Calculated properties

TlSrCeCl6 (space group P-31c) by r2SCAN+U => energy above hull 60 meV/atom, density 3.38 g/cm³
Ag5IF4 (space group C2/m) by r2SCAN => energy above hull 10 meV/atom, cohesive energy 2.90 eV/atom, density 7.45 g/cm³, formation energy with spin-orbit coupling -0.980 eV/atom
Li4CuAl3O8 (space group R-3m) by r2SCAN => energy above hull 9 meV/atom, cohesive energy 5.27 eV/atom, density 3.83 g/cm³
Rb3Na3MgBr8 (space group R-3m) by r2SCAN+rVV10 => energy above hull 42 meV/atom, cohesive energy 3.13 eV/atom, density 3.32 g/cm³
NaLiZnF4 (space group Cmcm) by r2SCAN => energy above hull 80 meV/atom, cohesive energy 3.90 eV/atom, density 3.27 g/cm³
Rb2HgCl2F2 (space group I4/mmm) by r2SCAN+rVV10 => energy above hull 0.0 meV/atom, cohesive energy 3.08 eV/atom, density 4.70 g/cm³, formation energy with spin-orbit coupling -2.101 eV/atom
C12H11Cl2HgNOS (space group P-1) by r2SCAN+rVV10 => energy above hull 269 meV/atom, cohesive energy 4.67 eV/atom, density 2.41 g/cm³, formation energy with spin-orbit coupling -0.105 eV/atom
In3CrF6 (space group P4/mnc) by r2SCAN+U => energy above hull 78 meV/atom, density 4.87 g/cm³
Cs2KRh(CN)6 (space group P2_1/c) by r2SCAN => energy above hull 1 meV/atom, cohesive energy 5.41 eV/atom, density 2.62 g/cm³
KTl2Cu2F7 (space group I4/mmm) by r2SCAN+U => energy above hull 15 meV/atom, density 6.40 g/cm³, formation energy with spin-orbit coupling -2.088 eV/atom
M'-type DyTaO4 by r2SCAN (remark: 4f levels left out) => energy above hull 0.0 meV/atom, density 9.24 g/cm³, formation energy with spin-orbit coupling -3.568 eV/atom
La2AlTe (space group Cmcm) by r2SCAN+rVV10 => energy above hull 36 meV/atom, cohesive energy 4.80 eV/atom, density 5.60 g/cm³, formation energy with spin-orbit coupling -1.117 eV/atom
Cu2CoMn3(PO4)6 (space group P1) by r2SCAN+U => energy above hull 55 meV/atom, density 3.65 g/cm³
UGeH (space group Cmcm) by r2SCAN => energy above hull 0.0 meV/atom, cohesive energy 4.43 eV/atom, density 10.71 g/cm³, formation energy with spin-orbit coupling -0.533 eV/atom
TaI2Br2 (space group Immm) by r2SCAN+rVV10 => energy above hull 0.0 meV/atom, cohesive energy 3.65 eV/atom, density 6.06 g/cm³, formation energy with spin-orbit coupling -0.799 eV/atom
SrEu2I6 (space group P-31m) by r2SCAN+rVV10 => energy above hull 37 meV/atom, cohesive energy 3.57 eV/atom, density 4.73 g/cm³, formation energy with spin-orbit coupling -1.827 eV/atom
Cs3Rh2O4 (space group Cmcm) by r2SCAN => energy above hull 5 meV/atom, cohesive energy 3.89 eV/atom, density 5.76 g/cm³
BiRhBr6 (space group C2) by r2SCAN+rVV10 => energy above hull 32 meV/atom, cohesive energy 2.81 eV/atom, density 5.34 g/cm³, formation energy with spin-orbit coupling -0.610 eV/atom
C14H10Cl2Cu2N4 (space group P2_1/c) by r2SCAN+rVV10 => energy above hull 289 meV/atom, cohesive energy 5.05 eV/atom, density 2.10 g/cm³
C13H14Cl2F6N3P (space group P-1) by r2SCAN+rVV10 => energy above hull 230 meV/atom, cohesive energy 4.67 eV/atom, density 1.81 g/cm³
Li2EuHfF8 (space group I-4) by r2SCAN => energy above hull 2 meV/atom, cohesive energy 5.37 eV/atom, density 5.66 g/cm³, formation energy with spin-orbit coupling -3.806 eV/atom
Cs2AgLaI6 (space group P-3m1) by r2SCAN+rVV10 => energy above hull 6 meV/atom, cohesive energy 3.26 eV/atom, density 4.84 g/cm³, formation energy with spin-orbit coupling -1.474 eV/atom
BaZn(SeO4)2 (space group R-3) by r2SCAN => energy above hull 23 meV/atom, cohesive energy 4.04 eV/atom, density 4.91 g/cm³
Cu3VSe2S2 (space group Cmm2) by r2SCAN => energy above hull 0.0 meV/atom, cohesive energy 4.06 eV/atom, density 4.68 g/cm³
CsKSiTeS2 (space group C2/m) by r2SCAN+rVV10 => energy above hull 12 meV/atom, cohesive energy 3.68 eV/atom, density 3.27 g/cm³, formation energy with spin-orbit coupling -1.151 eV/atom
Li2BeBr4 (space group I-42m) by r2SCAN+rVV10 => energy above hull 17 meV/atom, cohesive energy 3.33 eV/atom, density 3.21 g/cm³
SrMnTeO6 (space group P312) by r2SCAN+U => energy above hull 0.0 meV/atom, density 5.01 g/cm³, formation energy with spin-orbit coupling -2.050 eV/atom
MoO3 (space group P4/nmm) by r2SCAN => energy above hull 29 meV/atom, cohesive energy 5.58 eV/atom, density 4.20 g/cm³; vs experimental value: MoO3 (Pnma): density = 4.7 g/cm³ (given as relative density); MoO3 (orthorhombic, Pnma): cohesive energy = 5.535 eV per atom (atomization energy at 0 K)
Li2SrSiO4 (space group P3_121) by r2SCAN => energy above hull 0.0 meV/atom, cohesive energy 5.52 eV/atom, density 3.56 g/cm³
Rb4RuO4 (space group I4/m) by r2SCAN => energy above hull 0.0 meV/atom, cohesive energy 3.65 eV/atom, density 4.50 g/cm³
PtVSe4 (space group Cm) by r2SCAN+rVV10 => energy above hull 49 meV/atom, cohesive energy 4.24 eV/atom, density 7.22 g/cm³, formation energy with spin-orbit coupling -0.596 eV/atom
SrCu2SnSe4 (space group I222) by r2SCAN+rVV10 => energy above hull 80 meV/atom, cohesive energy 3.84 eV/atom, density 5.41 g/cm³, formation energy with spin-orbit coupling -0.776 eV/atom